Calculated properties

ReScB2 [Pnma, No. 62] | r2SCAN, quasi-harmonic to first order, at constant pressure, with the electrons' part, if any | r2SCAN isobaric heat capacity at room temperature: 74.4 J/(mol K)
GeIr2Se2S [P2_1, No. 4], element: Ge | r2SCAN+rVV10, harmonic | ratio of the frequencies just above and just below the lowest phonon gap in r2SCAN (1 for a gapless spectrum): 1.06 | r2SCAN ZPE: 40.0 meV/atom | entropy of lattice vibrations at 298 K at the r2SCAN level: 163.2 J/(mol K) | centroid of the Ge-projected phonon DOS calculated with r2SCAN: 219 1/cm | ⟨F⟩_Ge (r²SCAN): 220 N/m | square root of the one-axis MSD of germanium atoms at 0 K calculated with the r²SCAN functional: 0.0345 angstrom
rock salt zirconium(III) nitride (ZrN) [Fm-3m, No. 225] | PET-OMAD-S (machine-learned potential) | isotropically averaged linear thermal expansion coefficient (TEC) at room temperature: 6.712 ×10⁻⁶ K⁻¹ | Gruneisen gamma at room temperature: 1.751 | heat capacity Cp at room temperature: 39.56 J/(mol K) | standard entropy at 298.15 K: 38.16 J/(mol K) [experimental value: linear thermal expansion coefficient = 7.24 10⁻⁶/K (293 to 1373 K, porosity 4.4%), heat capacity = 39.6 J/(mol K) (rock salt), standard entropy = 38.9 J/(mol K) (cubic, 298 K)]
fcc iridium (Ir) | GGA-PBEsol | isotropically averaged linear thermal expansion coefficient (TEC) at room temperature: 6.121 ×10⁻⁶ K⁻¹ | Gruneisen gamma at room temperature: 2.475 | heat capacity Cp at room temperature: 24.86 J/(mol K) | standard entropy at 298.15 K: 35.20 J/(mol K) [experimental value: linear thermal expansion coefficient = 6.5 10⁻⁶/K (fcc, 293 to 373 K), Grüneisen parameter = 2.4 (close-packed), heat capacity = 25.8 J/(mol K) (fcc), standard entropy = 8.48 cal/(mol K) (fcc, 298 K)]
nickel trialuminide (NiAl3) [P-6m2, No. 187] | GGA-PBEsol | standard entropy at 298.15 K: 107.00 J/(mol K) [experimental value: NiAl3 (orthorhombic, Pnma): standard entropy = 110.7 J/(mol K) (298 K)]
half-Heusler BiAuCa | GGA-PBEsol | lowest zone-center optical phonon frequency (negative if imaginary): 92.66 1/cm | isotropically averaged linear thermal expansion coefficient (TEC) at room temperature: 15.69 ×10⁻⁶ K⁻¹ | Gruneisen gamma at room temperature: 1.852 | heat capacity Cp at room temperature: 74.94 J/(mol K) | standard entropy at 298.15 K: 134.58 J/(mol K)
GaAl3N4 [P-4m2] | GGA-PBEsol | lowest zone-center optical phonon frequency (negative if imaginary): 181.6 1/cm | isotropically averaged linear thermal expansion coefficient (TEC) at room temperature: 3.279 ×10⁻⁶ K⁻¹ | Gruneisen gamma at room temperature: 0.792 | heat capacity Cp at room temperature: 127.44 J/(mol K) | standard entropy at 298.15 K: 94.64 J/(mol K)
Cd2CaSb2 [P-3m1, No. 164] | GGA-PBEsol | standard entropy at 298.15 K: 226.10 J/(mol K)
NiRh2Se4 [C2/m] | PBEsol+DMFT at 600 K with a fixed double counting | minimum of the magnetic-ion character at the VBM and at the CBM (DMFT, 0 if gapless or if the gap is set by a wide band): 0.0 % | electronic heat capacity coefficient by DMFT: 16.1 mJ/(mol K²)
Al2PtMg [Cmcm, No. 63], element: Pt | PET-MAD, harmonic, at constant volume, on a structure that the potential relaxed and DFT didn't | MLIP harmonic CV(298 K): 91.6 J/(mol K)
LiPF6 [R-3] | GGA-PBEsol (remark: doubtful) | isotropically averaged linear thermal expansion coefficient (TEC) at room temperature: 50.23 ×10⁻⁶ K⁻¹ | in-plane (⊥ c) coefficient of linear thermal expansion at room temperature: 62.14 ×10⁻⁶ K⁻¹ | linear thermal expansivity along c at room temperature: 26.41 ×10⁻⁶ K⁻¹ | Gruneisen gamma at room temperature: 1.022 | heat capacity Cp at room temperature: 151.20 J/(mol K) | standard entropy at 298.15 K: 156.80 J/(mol K)
AlRh2Mg [Fm-3m, No. 225] | PBEsol, harmonic, at constant volume | vibrational heat capacity at 298 K from PBEsol harmonic phonon calculations: 89.2 J/(mol K)
AlB2-type hafnium diboride (HfB2) | GGA-PBEsol | isotropically averaged linear thermal expansion coefficient (TEC) at room temperature: 4.727 ×10⁻⁶ K⁻¹ | Gruneisen gamma at room temperature: 1.377 | heat capacity Cp at room temperature: 48.27 J/(mol K) | standard entropy at 298.15 K: 41.61 J/(mol K) [experimental value: linear thermal expansion coefficient = 5.7 10⁻⁶/K, heat capacity = 49.45 J/(mol K) (298 K), standard entropy = 42.9 J/(mol K) (hexagonal, 298 K)]
L12 Zn3Nb | GGA-PBEsol | lowest zone-center optical phonon frequency (negative if imaginary): 146.5 1/cm | isotropically averaged linear thermal expansion coefficient (TEC) at room temperature: 10.62 ×10⁻⁶ K⁻¹ | Gruneisen gamma at room temperature: 1.640 | heat capacity Cp at room temperature: 96.76 J/(mol K) | standard entropy at 298.15 K: 130.08 J/(mol K)
Li3NaS2O8 [P-3, No. 147] | a learned potential, harmonic, on a structure that the potential relaxed and DFT didn't | edge ratio ν_high/ν_low of the lowest-lying vibrational band gap predicted by an ML potential (1 for a gapless spectrum): 1.19 | ZPE (MLIP): 90.1 meV/atom | S_vib (298 K, MLIP): 253 J/(mol K)
ZnMgSe2 [P-4m2, No. 115] | PET-OMAD-S (machine-learned potential) | isotropically averaged linear thermal expansion coefficient (TEC) at room temperature: 6.444 ×10⁻⁶ K⁻¹ | Gruneisen gamma at room temperature: 0.642 | heat capacity Cp at room temperature: 93.72 J/(mol K) | standard entropy at 298.15 K: 140.88 J/(mol K)